Computed values

Sc2Te [I4/mmm] (+3% (001) biaxial strain) was studied in DFT-PBEsol, where its lowest zone-center optical phonon frequency (negative if imaginary) equals 83.68 1/cm.
Rb3TeO3F3 [R3] was studied in SevenNet-l3i5 (machine-learned potential), where its lowest zone-center optical phonon frequency (negative if imaginary) equals 40.30 1/cm.
GeSi3 [P-4m2] (at 1.5 GPa) was studied in DFT-PBEsol, where its lowest zone-center optical phonon frequency (negative if imaginary) equals 107.9 1/cm.
TiAg2BeS4 [I-42m] (uniaxial strain ∥ [100]: -3%, transverse dimensions constant) was studied in DFT-PBEsol, where its lowest zone-center optical phonon frequency (negative if imaginary) equals 35.84 1/cm.
Al4N3Sb [P3m1] (at 3 GPa) was studied in PET-OMAD-S (machine-learned potential), where its lowest zone-center optical phonon frequency (negative if imaginary) equals 22.71 1/cm.
Within DFT-PBEsol, SnGa4 [C2/m] is found to have a lowest zone-center optical phonon frequency (negative if imaginary) of 57.26 1/cm.
Within DFT-r2SCAN, Ti2CuCo [Imm2] (in the unit cell of CoCuAl2) is found to have a lowest zone-center optical phonon frequency (negative if imaginary) of 170.4 1/cm.
Rb3ScBr6 [R-3] was studied in SevenNet-0 (machine-learned potential), where its lowest zone-center optical phonon frequency (negative if imaginary) equals 33.37 1/cm.
Within DFT-HSE06, SnZnAgSc [Pmmm] is found to have a lowest zone-center optical phonon frequency (negative if imaginary) of 74.41 1/cm.
GaIn4BAs6 [C222] was studied in DFT-PBEsol, where its lowest zone-center optical phonon frequency (negative if imaginary) equals 46.39 1/cm.
Within DFT-r2SCAN, Sr2HfS4 [Pbam] (+1% uniaxial strain along [010]) is found to have a lowest zone-center optical phonon frequency (negative if imaginary) of 21.69 1/cm, an average high-frequency dielectric constant of 5.370 and a long-wavelength index of refraction (isotropic average) of 2.317.
GaCu3Mg4 [P4/mmm] was studied in DFT-PBEsol, where its lowest zone-center optical phonon frequency (negative if imaginary) equals 83.44 1/cm, its ab-plane electron-phonon resistivity at room temperature equals 7.491 μΩ-cm, its e-ph resistivity at room temperature (I ∥ c) equals 8.525 μΩ-cm, its electron-phonon mass enhancement parameter λ equals 0.418 and its electron MFP at room temperature equals 12.41 nm.
Within DFT-PBEsol, Fe4Cr [I4/mmm] is found to have a lowest zone-center optical phonon frequency (negative if imaginary) of 176.5 1/cm.
In3GaAl2N6 [P3m1] (-2.4% biaxial strain in the (0001) plane) was studied in DFT-r2SCAN, where its lowest zone-center optical phonon frequency (negative if imaginary) equals 51.09 1/cm.
Ga3ZnSr2 [Cm] was studied in DFT-PBEsol, where its lowest zone-center optical phonon frequency (negative if imaginary) equals 77.49 1/cm, its electron-phonon mass enhancement parameter λ equals 0.358 and its electron MFP at room temperature equals 6.892 nm.
YScAlN3 [P3m1] was studied in PET-OMAD-S (machine-learned potential), where its lowest zone-center optical phonon frequency (negative if imaginary) equals 143.0 1/cm.